Stillinger-Weber (force field) predicts that Hg4S3Te [Pmn21, #31] has a unit cell volume of 432.4 Å³ and a number of formula units Z of 2.